[r2SCAN+rVV10] C15H10BF2NO (P-1): elastic constant C45 = -1.3 GPa, elastic constant C46 = -2.3 GPa, elastic constant C56 = 1.7 GPa
[r2SCAN+rVV10] C8H18BBr2NO2 (P-1): elastic constant C44 = 4.3 GPa, elastic constant C55 = 3.5 GPa, elastic constant C66 = 7.9 GPa, elastic constant C14 = 0.8 GPa, elastic constant C15 = -0.1 GPa, elastic constant C16 = 0.9 GPa
[r2SCAN+rVV10] C6H4BF3O2 (No. 2): elastic constant C45 = -3.2 GPa, elastic constant C46 = -0.5 GPa, elastic constant C56 = -2.2 GPa
[r2SCAN meta-GGA] Sc2ZnGa3 (Fmmm): elastic constant C11 = 116 GPa, elastic constant C12 = 55.2 GPa, elastic constant C13 = 55.9 GPa, elastic constant C22 = 201 GPa, elastic constant C23 = 52.2 GPa, elastic constant C33 = 204 GPa
[r2SCAN+U] Ca2NiIrO6 (P21/c): elastic constant C44 = 88.1 GPa, elastic constant C55 = 68.5 GPa, elastic constant C66 = 67.7 GPa, elastic constant C15 = 3.9 GPa, elastic constant C25 = -2.0 GPa, elastic constant C35 = 5.5 GPa
[r2SCAN meta-GGA] LaAgIn2 (No. 63): elastic constant C11 = 107 GPa, elastic constant C12 = 38.1 GPa, elastic constant C13 = 57.9 GPa, elastic constant C22 = 119 GPa, elastic constant C23 = 31.2 GPa, elastic constant C33 = 102 GPa
[r2SCAN meta-GGA] Y6C2S (No. 12): elastic constant C44 = 33.2 GPa, elastic constant C55 = 51.7 GPa, elastic constant C66 = 39.4 GPa, elastic constant C15 = -5.2 GPa, elastic constant C25 = 8.4 GPa, elastic constant C35 = 14.4 GPa
[r2SCAN meta-GGA] Gd4B4O11F2 (No. 15): elastic constant C11 = 273 GPa, elastic constant C12 = 95.1 GPa, elastic constant C13 = 88.7 GPa, elastic constant C22 = 264 GPa, elastic constant C23 = 117 GPa, elastic constant C33 = 254 GPa
[r2SCAN+U and HSE06] BaMnTeO6 (No. 149): elastic constant C11 = 215 GPa, elastic constant C12 = 94.2 GPa, elastic constant C13 = 56.2 GPa, elastic constant C33 = 130 GPa, elastic constant C44 = 37.7 GPa, elastic constant C15 = -17.5 GPa
[r2SCAN+rVV10] La4SiSeS2 (No. 10): elastic constant C44 = 61.3 GPa, elastic constant C55 = 61.1 GPa, elastic constant C66 = 44.7 GPa, elastic constant C15 = -25.4 GPa, elastic constant C25 = 23.6 GPa, elastic constant C35 = 0.2 GPa
[r2SCAN+U] double perovskite Lu2NiMnO6: elastic constant C44 = 119 GPa, elastic constant C55 = 84.2 GPa, elastic constant C66 = 102 GPa, elastic constant C15 = -1.4 GPa, elastic constant C25 = -5.0 GPa, elastic constant C35 = 11.6 GPa
[r2SCAN meta-GGA] ordered YSn0.5Si0.5 (No. 11): elastic constant C44 = 80.5 GPa, elastic constant C55 = 52.0 GPa, elastic constant C66 = 40.5 GPa, elastic constant C15 = -15.4 GPa, elastic constant C25 = 15.3 GPa, elastic constant C35 = 3.5 GPa
[r2SCAN meta-GGA] ZnS (No. 186): elastic constant C11 = 130 GPa, elastic constant C12 = 60.4 GPa, elastic constant C13 = 45.4 GPa, elastic constant C33 = 146 GPa, elastic constant C44 = 30.9 GPa
[r2SCAN+rVV10] C5H9N2O8Yb (No. 20): elastic constant C44 = 20.4 GPa, elastic constant C55 = 19.5 GPa, elastic constant C66 = 10.4 GPa
[r2SCAN+rVV10] C11H13CuN5O4 (No. 2): elastic constant C45 = -1.1 GPa, elastic constant C46 = -1.7 GPa, elastic constant C56 = 0.8 GPa
[r2SCAN meta-GGA] Sr2CuZn4Ge3 (No. 115): elastic constant C11 = 121 GPa, elastic constant C13 = 49.9 GPa, elastic constant C33 = 111 GPa, elastic constant C66 = 32.5 GPa
[r2SCAN meta-GGA] Ca3CoC4 (C2/m): elastic constant C46 = 10.8 GPa
[r2SCAN+rVV10] NaAuI6 (No. 2): elastic constant C44 = 8.0 GPa, elastic constant C55 = 7.7 GPa, elastic constant C66 = 8.0 GPa, elastic constant C14 = 6.7 GPa, elastic constant C15 = -0.2 GPa, elastic constant C16 = 0.7 GPa
[r2SCAN meta-GGA] orthorhombic SrPbO3: elastic constant C44 = 50.9 GPa, elastic constant C55 = 60.5 GPa, elastic constant C66 = 66.4 GPa
[r2SCAN meta-GGA] Ti2TaC2 (No. 15): elastic constant C11 = 436 GPa, elastic constant C12 = 94.9 GPa, elastic constant C13 = 132 GPa, elastic constant C22 = 344 GPa, elastic constant C23 = 92.1 GPa, elastic constant C33 = 414 GPa
[r2SCAN meta-GGA] Tl2MoO4 (No. 5): elastic constant C46 = -1.9 GPa
[r2SCAN+rVV10] orthorhombic I: elastic constant C11 = 19.1 GPa, elastic constant C12 = 5.2 GPa, elastic constant C13 = 0.0 GPa, elastic constant C22 = 23.8 GPa, elastic constant C23 = 22.9 GPa, elastic constant C33 = 45.2 GPa
[r2SCAN meta-GGA] Ta3AlC (No. 63): elastic constant C11 = 339 GPa, elastic constant C12 = 202 GPa, elastic constant C13 = 174 GPa, elastic constant C22 = 299 GPa, elastic constant C23 = 114 GPa, elastic constant C33 = 384 GPa
[r2SCAN+rVV10] Ag2SnTeS2 (Cmc21): elastic constant C44 = 10.0 GPa, elastic constant C55 = 9.8 GPa, elastic constant C66 = 9.7 GPa